Formula	Space group	Method	Modulus of elasticity in shear [GPa]	Young modulus [GPa]	Poisson ratio	ρ_calc [g/cm3]	K [GPa]	Universal anisotropy index A^U
PtCu2Au	Pmmm	r2SCAN	56.0	152	0.36	15.4	182	1.5
TiNb2Bi	Cmcm	r2SCAN	40.1	107	0.34	9.16	111	0.56